Computed values

Task: estimate the DFT-r2SCAN result for In2IrO6 (No. 136).
Answer: density of electronic states g(E) within roughly 0.4 eV on either side of the Fermi level 0.355 states/eV per atom, spin polarization near the Fermi level 35.87 % and highest spin moment of any atom 0.506 Bohr magnetons

Q: What does r²SCAN+rVV10 give for K2NdP2S7 (P21/c)?
A: The elastic constant C11 is 34.3 GPa, the elastic constant C12 is 16.8 GPa, the elastic constant C13 is 25.1 GPa, the elastic constant C22 is 47.1 GPa, the elastic constant C23 is 15.9 GPa and the elastic constant C33 is 45.4 GPa.

Q: What does DFT-r2SCAN give for CInNZr3 (No. 164)?
A: The small-sphere absorption in water over the 400–700 nm range is 16 μm²/μm³ and the small-sphere absorption in water over the 700–1350 nm range is 5.0 μm²/μm³.

Task: estimate the r²SCAN+rVV10 result for MnPSe4 (No. 12) (at 600 K).
Answer: phonon frequency at which cumulative κ_lat reaches 50% of the total 55 cm-1 and phonon frequency at which cumulative κ_lat reaches 90% of the total 123 cm-1

Task: estimate the DFT-r2SCAN result for AgZn3 (No. 25).
Answer: 4d-projected local density of states at the Fermi level per eV per silver atom 0.033 and 3d-projected local density of states at the Fermi level per eV per zinc atom 0.004

Task: estimate the r²SCAN+rVV10 result for AsSc4Te4 (No. 12).
Answer: CIELAB lightness L* 68, redness (a*) -2, yellowness (b*) 4 and C*ab 5

Q: What does r²SCAN+rVV10 give for magnesium silicide (111) covered by YCo5 (0001)?
A: The shortest nearest-neighbour distance across the interface is 2.29 Å and the interface dipole is 1.23 eV.

Q: What does r²SCAN+rVV10 give for monoclinic Br6K2Te?
A: The zz component of the K electric-field-gradient tensor in its principal axis system is -0.47 ×10²¹ V/m², the (Vxx − Vyy)/Vzz at the K site is 0.75, the abs(CQ) for K is 0.679 MHz, the highest-frequency K NQR line is 0.370 MHz, the zz component of the Te electric-field-gradient tensor in its principal axis system is -1.33 ×10²¹ V/m² and the (Vxx − Vyy)/Vzz at the Te site is 0.65.

Q: What does DFT-r2SCAN give for Al35As36Co (No. 164)?
A: The density is 4.75 g/cm³, the formation energy ΔEcp relative to the most competing phases is 321 meV atom⁻¹, the cohesion energy is 3.54 eV/atom and the D(EF) is 0.13 per eV per atom.

Task: estimate the r²SCAN+rVV10 result for K3SbSc2Te6 (No. 12).
Answer: abs(CQ) for Sb 42.0 MHz and highest-frequency Sb NQR line 12.6 MHz

Q: What does r²SCAN+rVV10 give for cesium germanium iodide (11-20) covered by platinum (110)?
A: The shortest nearest-neighbour distance across the interface is 2.34 Å and the interface dipole is -0.0460 eV.

Task: estimate the r²SCAN+rVV10 result for C16H12N2O (No. 2).
Answer: valence-band separation Ev1 − Ev2 0.01 eV

Q: What does r²SCAN+rVV10 give for Fd-3m C(110) on P63/mmc SrIn2P2(0001)?
A: The shortest nearest-neighbour distance across the interface is 2.27 Å.

Task: estimate the TM result for beta-AgGaO2 (-1% biaxial strain in the (100) plane) (remark: doubtful).
Answer: hole effective mass mh* harmonically averaged over directions 3.203 m₀

Q: What does r²SCAN+rVV10 give for BiCuEu (No. 194)?
A: The occupied Bi 6s band centre relative to EF is -11.53 eV, the Bi 6p orbital occupancy per atom is 3.9 and the occupied Bi 6p band centre relative to EF is -2.99 eV.

Q: What does DFT-r2SCAN give for CuLuS3Sr (No. 63)?
A: The density is 5.54 g/cm³, the formation energy ΔEcp relative to the most competing phases is -46 meV atom⁻¹ and the cohesion energy is 5.05 eV/atom.